Simulation summary

compound	space group	theory	result
RhCu7	P4/mmm	HSE06	cell volume (Z = 1) 97.66 Å³
AuB₈Fe₇Ni	Pmmn, no. 59	r2SCAN	cell volume 292.7 Å³; number of atoms in the cell 34
S₂Se₂V₃	Cm, no. 8	r2SCAN	cell volume 235.9 Å³; number of atoms in the cell 14
Al₄As₂NSb	Pmm2, no. 25	r2SCAN	cell volume (Z = 1) 161.4 Å³
Ca₂Pt₄Si₃Zn	P4̄m2, no. 115	r2SCAN	cell volume (Z = 1) 176.5 Å³
rock-salt ZrC	Fm-3m	PBE	cell volume (8 atoms) 104.5 Å³
Co₂FePt	P4/mmm, no. 123	PBEsol	cell volume 47.79 Å³; number of atoms in the cell 4; volume per atom 11.95 Å³
Ir₂MgMo	P4/mmm, no. 123	BLYP	cell volume (Z = 1) 63.10 Å³